DFT results

Compound  Symmetry  Theory  Result
ScHfGaGe₃  #38  r2SCAN meta-GGA  conventional cell volume (Z = 2) 215.0 Å³
Hf₂RuSi₂  #71  r2SCAN meta-GGA  unit cell volume 162.1 Å³; number of formula units Z 2; volume per atom 16.21 Å³
SnO  #19  DFT (PBEsol)  unit cell volume (Z = 8) 305.1 Å³; volume per atom 19.07 Å³
Al₃InP₂As₂  #42  SevenNet-l3i5 (machine-learned potential)  unit cell volume 750.3 Å³; number of formula units Z 4